DFT results

Within r2SCAN+rVV10 with HSE06 band edges, a substitutional F impurity at the Se site (F_Se) in orthorhombic tin selenide in Pnma (Δμ at the growth limit of lowest defect ΔHf) (remark: further charges may be stable) is found to have a formation energy (charge +1, Fermi level at VBM) of 0.32 eV, a formation energy (charge 0, Fermi level at VBM) of 1.36 eV and a formation energy (charge -1, Fermi level at VBM) of 2.56 eV.